Task: estimate the r2SCAN+rVV10 result for ZnGaPO (space group P2).
Answer: net magnetic moment 0.00 μB/formula unit

Q: What does MS2 give for Y2Cu2Sn (space group Cmmm)?
A: The magnetic moment is 0.00 μB/formula unit.

Task: estimate the SCAN result for TiMoCo₄ (space group F4̄3m, no. 216) (remark: another spin order may be lower).
Answer: total magnetic moment per formula unit 6.60 μ_B

Task: estimate the DFT (r2SCAN) result for Ba₄LaIr₃O₁₂ (space group C2/m, no. 12).
Answer: total magnetic moment 0.00 μB/formula unit

Q: What does DFT (LDA) give for L12 Ni3Fe (space group Pm-3m)?
A: The total magnetic moment per formula unit is 4.56 μ_B.

Q: What does r2SCAN+rVV10 give for ZrSnTe₄ (space group Cmc2₁, no. 36)?
A: The magnetic moment is 0.00 μB per formula unit.

Task: estimate the r2SCAN+rVV10 result for CsAg₂Zn₂AsTe₂ (space group P4̄m2, no. 115).
Answer: total magnetic moment per formula unit 0.00 μ_B

Task: estimate the DFT (r2SCAN) result for MoAlGe (space group Fdd2, no. 43).
Answer: magnetic moment per formula unit 0.00 μB

Task: estimate the DFT (r2SCAN) result for Rb₂HgTe₂ (space group Ibam, no. 72).
Answer: magnetic moment per formula unit 0.00 μB

Q: What does r2SCAN+rVV10 give for MnGa (space group P2₁3, no. 198) (remark: another spin order may be lower)?
A: The total magnetic moment per formula unit is 3.15 μB.

Q: What does DFT (r2SCAN) give for CNAS (Ca₃Al₃NbSi₂O₁₄)?
A: The magnetic moment is 0.00 μB per formula unit.

Task: estimate the DFT (r2SCAN) result for Sr₄SnN₄ (space group C2/c, no. 15).
Answer: net magnetic moment 0.00 μB per formula unit

Q: What does DFT (r2SCAN) give for BaCaF₄ (space group Cmc2₁, no. 36)?
A: The magnetic moment per formula unit is 0.00 μB.

Task: estimate the DFT (r2SCAN) result for TaBe₂ (space group Fd3̄m, no. 227).
Answer: magnetic moment 0.00 μB/formula unit

Q: What does DFT (r2SCAN) give for Co2NbSi (space group Pnma)?
A: The magnetic moment per formula unit is 0.00 μB.

Task: estimate the DFT-PBE result for CrNbVN₃ (space group P6̄2c, no. 190) (remark: another spin order may be lower).
Answer: magnetic moment per formula unit 1.32 μB

Task: estimate the DFT (r2SCAN) result for Ta₂MnCoIr₂Zn₂ (space group P4̄m2, no. 115).
Answer: magnetic moment per formula unit 1.7 μB

Q: What does DFT (r2SCAN) give for Ba₄Bi₂ScTaO₁₂ (space group P2/m, no. 10)?
A: The net moment is 0.00 μB/formula unit.

Q: What does hybrid DFT (HSE06) give for Tb(SeO₃)F (space group P2₁/m, no. 11) (remark: 4f moments left out)?
A: The net magnetic moment is 0.00 μB/formula unit.

Q: What does r2SCAN+rVV10 give for Ba₄Hf₃O₈(O₂)₂ (space group C2/c, no. 15)?
A: The total magnetic moment per formula unit is 0.00 μ_B.

Task: estimate the DFT (r2SCAN) result for RbB₂F₇ (space group C2, no. 5).
Answer: magnetic moment 0.00 μB per formula unit

Q: What does DFT (r2SCAN) give for Sr₅C₂Te (space group Pmm2, no. 25)?
A: The magnetic moment is 0.00 μB/formula unit.

Task: estimate the DFT (LDA) result for InFe3O6 (space group R3) (remark: another spin order may be lower).
Answer: magnetic moment per formula unit 5.0 μB

Task: estimate the r2SCANh result for LiBe₂BO₄ (space group Pc, no. 7).
Answer: total spin moment 0.00 μB/formula unit